Computed values

* GeSiO4 in P2_1/c, (001) face, 4.7 Å film: PBE+D3(BJ) surface ionization energy 8.3 eV
* Sc3C2F in P-3m1, (11-20) face, 8.3 Å film: HSE06 surface ionization energy 3.5 eV
* scandium aluminate (ScAlO3) in R3c, (11-20) face, 10.1 Å film: LDA surface ionization energy 7.0 eV
* In2SeS in R3m, 2D sheet, 2 layers: PBE+D3(BJ) (remark: doubtful) surface ionization energy 5.7 eV